Computed values

Within r2SCAN meta-GGA, Zr2RhIr (Cmcm) is found to have a single-crystal elastic constant C11 of 250 GPa, a single-crystal elastic constant C12 of 132 GPa, a single-crystal elastic constant C13 of 169 GPa, a single-crystal elastic constant C22 of 257 GPa, a single-crystal elastic constant C23 of 153 GPa and a single-crystal elastic constant C33 of 254 GPa.
Within r2SCAN meta-GGA, C1 Ti4 (R-3m) is found to have a DOS at EF of 0.83 per eV per atom.
Within SOGGA, Co1 Pd3 Pt12 (P4/mmm) is found to have a density of states within about 0.4 eV of the Fermi energy of 1.424 states/eV per atom, a degree of spin polarisation around EF of -11.88 % and a highest spin moment of any atom of 2.068 μ_B.
delafossite CuAlO2 (R-3m) was studied in r2SCAN meta-GGA, where its ΔHf equals -2.29 eV per atom.
(C5H5NBr)(BF4) (C2/c) was studied in AMSET without the carriers' screening of phonons (r2SCAN's bands fitted to HSE06's, with spin-orbit coupling), where its AMSET-calculated electron mobility μe at 600 K equals 0.0 cm²/(V s), its AMSET power factor at 600 K and optimal electron doping equals 0.7 μW/(cm K²), its thermoelectric power from AMSET for 10¹⁹ electrons/cm³ at 600 K equals -555 μV K⁻¹, its maximum n-type thermoelectric figure of merit at 600 K for an assumed κL equals 0.04, its second-best-axis μn at 600 K computed with AMSET equals 0.0 cm²/(V s) and its polar optical phonon scattering rate of electrons in the pure crystal at 600 K equals 1825.3 per ps.
Sn6STe5 (P-3m1) (-1.5% biaxial strain in the (10-10) plane) was studied in r2SCAN meta-GGA, where its mean atomic volume equals 30.4 A^3/atom.
Within r2SCAN+rVV10, Ba1 Ca1 S2 (R-3m) (for T = 300 K) is found to have a median mean free path of heat-carrying phonons of 28 nm, a median velocity of the phonons responsible for heat conduction of 2.4 km s⁻¹ and a median lifetime of heat-carrying phonons of 12 ps.
Within GGA-PBEsol, a Br substitutional on O in cubic rhenium trioxide (1/24 substitution) is found to have a density of states within about 0.4 eV of the Fermi energy of 0.254 states/eV per atom.
Mo1 O6 Pa2 (I4/mmm) was studied in HSE06 hybrid DFT, where its computed energy gap equals 0.60 eV.
Within HSE06 with spin–orbit coupling, electrons in LiMg(NH3)2(BH4)3 (P63/m) is found to have a peak thermoelectric power factor per relaxation time at 300 K for a thermopower magnitude of 100 μV/K or more of 3.5 ×10¹⁰ W/(m K² s).
Within r2SCAN+rVV10 with HSE06 band edges, the Ge vacancy in monoclinic germanium phosphide (4i position, fractional coordinates 0.25, 0, 0.71) (remark: further charges may be stable) is found to have an unpaired-electron count n_unp at a net charge of -1 of 1 and an unpaired-electron count n_unp at a net charge of -2 of 0.00.
Within r2SCAN meta-GGA, C1 Co1 Fe2 Sn1 (Cmmm) is found to have a max. atomic-sphere spin moment ms of 2.29 μ_B.
Within full matrix elements in PBEsol, on HSE06's bands, Mg1 Se4 Zn3 (I-42m) is found to have an electron mobility μe (full matrix elements) of 600 cm²/(V s).
Within r2SCAN meta-GGA, Au2 Ba6 Pt1 S1 (R3) is found to have a Fermi-level density of states g(EF) in the presence of SOC of 0.54 per eV per atom.
Within HSE06 with spin–orbit coupling, conduction electrons in Fe1 Hf2 Pd1 Sb2 (I-42d) is found to have a Seebeck coefficient α for a doping density of 1e+18/cm³ at 900 K of -660 μV K⁻¹, a Seebeck coefficient α for a doping density of 1e+19/cm³ at 900 K of -500 μV K⁻¹, a Seebeck coefficient α for a doping density of 1e+20/cm³ at 900 K of -307 μV K⁻¹ and a Seebeck coefficient α for a doping density of 1e+21/cm³ at 900 K of -148 μV K⁻¹.
Within r2SCAN+DMFT at 600 K with a fixed double counting, C3 Co2 Fe1 Lu3 (P-4m2) (double counting: fixed, bands: r2scan, kelvin: 600) is found to have a smaller of the magnetic-ion shares of the valence and conduction band edge states in DMFT, taken as 0 when no gap exists or a wide band sets it of 0.00 %.
Within r2SCAN with spin–orbit coupling, Cl8 Cs1 Cu2 Tc1 (C2/m) is found to have a spin magnetization of 0.08 T.
Li10 O10 Pb1 Si2 (C2/m) was studied in r2SCAN meta-GGA, where its computed Eg^dir equals 3.43 eV and its computed band gap with SOC equals 3.28 eV.
Interstitial H in CuHg2AlS4 (I-4) (in the growth that favours it most) was studied in r2SCAN with HSE06 band edges, where its formation energy (EF = Eg/2) equals 1.04 eV.
The (110) surface of La2 Pd1 Ru1 (Fm-3m) (slab thickness = 5.0 Å) was studied in GGA-PBEsol, where its density of states within about 0.2 eV of the Fermi energy equals 0.744 states/eV per atom.
Mn1 Pt1 Se4 (P-1) was studied in PBEsol+DMFT, where its largest persistent d-electron local moment in the paramagnet equals 3.596 μ_B and its maximum equal-time d-shell moment equals 3.786 μ_B.
RbInTe (Cmcm) was studied in HSE06 hybrid DFT, where its computed energy gap equals 0.14 eV.
Within r2SCAN meta-GGA, K1 Li1 Se2 Zn1 (I-4m2) is found to have an E_above_hull of 0.0 meV/atom, an E_coh per atom of 3.04 eV per atom and a density of 3.85 g cm⁻³.
Within r2SCAN meta-GGA, Mg1 Ru5 Si2 Y2 (P4/mbm) is found to have a bulk resistivity times mean free path along the axis where the product is largest of 21.1 ×10⁻¹⁶ Ω m².